Simulation summary

compound	symmetry	functional	constant-volume specific heat capacity at 298 K [J/g·K]
TiSn(PO4)2	P2_1/m, monoclinic	r²SCAN	0.554
Sr2Cu(AsO4)2	C2/m, monoclinic	r²SCAN	0.476